First-principles data

MoNi [P21/m] by DFT (r2SCAN) (remark: metallic, and in good metals electrons carry most of the heat) → Wiedemann–Franz estimate of the electron thermal conductivity in PBEsol at 300 K 39 W/m-K, Pugh's ratio B/G 2.85, longitudinal elastic wave velocity (vl) 6.16 km/s, S-wave velocity VS 3.01 km/s, average speed of sound 3.38 km/s, characteristic Debye temperature Θ 430 K, minimal lattice thermal conductivity (k_min) 1.2 W/m-K
ThRu [Cmcm] by DFT (r2SCAN) (remark: metallic, and in good metals electrons carry most of the heat) → Wiedemann–Franz electronic thermal conductivity at 300 K 25 W/m-K, Pugh's ratio B/G 3.70, longitudinal elastic wave velocity (vl) 3.62 km/s, S-wave velocity VS 1.62 km/s, average speed of sound 1.82 km/s, characteristic Debye temperature Θ 193 K, minimal lattice thermal conductivity (k_min) 0.48 W/m-K
V2CrFe [Fm-3m] by DFT (r2SCAN) (remark: metallic, and in good metals electrons carry most of the heat) → Wiedemann–Franz estimate of the electron thermal conductivity in PBEsol at 300 K 53 W/m-K, Pugh's ratio B/G 1.18, longitudinal elastic wave velocity (vl) 5.93 km/s, S-wave velocity VS 3.74 km/s, average speed of sound 4.12 km/s, characteristic Debye temperature Θ 525 K, minimal lattice thermal conductivity (k_min) 1.4 W/m-K
Al5Ni2Zr [I4/mmm] by DFT (r2SCAN) (remark: metallic, and in good metals electrons carry most of the heat) → Wiedemann–Franz electronic thermal conductivity at 300 K 52 W/m-K, Pugh's ratio B/G 1.38, longitudinal elastic wave velocity (vl) 7.23 km/s, S-wave velocity VS 4.39 km/s, average speed of sound 4.85 km/s, characteristic Debye temperature Θ 593 K, minimal lattice thermal conductivity (k_min) 1.5 W/m-K
Al3Fe4 [I4/mmm] by DFT (r2SCAN) (remark: metallic, and in good metals electrons carry most of the heat) → Wiedemann–Franz estimate of the electron thermal conductivity in PBEsol at 300 K 14 W/m-K, Pugh's ratio B/G 1.88, longitudinal elastic wave velocity (vl) 6.53 km/s, S-wave velocity VS 3.64 km/s, average speed of sound 4.06 km/s, characteristic Debye temperature Θ 517 K, minimal lattice thermal conductivity (k_min) 1.4 W/m-K